DFT results

formula, space group, system, theory, remark, result
BaSnF4, P4/nmm, In on Sn's site, r²SCAN+rVV10 with HSE06 band edges, -, 300 K emission peak width (FWHM) for capture of a CBM electron by the 0 charge state 0.66 eV
GaAl7O12, R-3, Mg on Ga's site, r²SCAN with HSE06 band edges, further charges may be stable, 300 K emission peak width (FWHM) for capture of a CBM electron by the 0 charge state 0.80 eV
M'-LuTaO4, P2/c, "N on O's site, site 4g at 0.27 0.43 -0.0", r²SCAN with HSE06 band edges, further charges may be stable, 300 K emission peak width (FWHM) for capture of a CBM electron by the 0 charge state 0.68 eV
GaAlTe3, Cc, Te antisite on the Al site, r²SCAN+rVV10 with HSE06 band edges, further charges may be stable, 300 K emission peak width (FWHM) for capture of a CBM electron by the 0 charge state 0.28 eV
tristrontium tungstate, R-3, Nd substitutional on Sr, r²SCAN with HSE06 band edges, further charges may be stable, photoluminescence linewidth at 300 K for recombination of a valence-band hole with the defect in charge state 0 0.67 eV
BaP3, C2/m, "Ge on P's site, site 4i at 0.41 0 0.02", r²SCAN+rVV10 with HSE06 band edges, -, 300 K emission peak width (FWHM) for capture of a CBM electron by the 0 charge state 0.27 eV
rock-salt CdS, Fm-3m, P on S's site, r²SCAN with HSE06 band edges, -, photoluminescence linewidth at 300 K for recombination of a valence-band hole with the defect in charge state -1 0.29 eV
Zn4P6N12S, I-43m, S self-interstitial, r²SCAN with HSE06 band edges, -, photoluminescence linewidth at 300 K for recombination of a valence-band hole with the defect in charge state -1 0.68 eV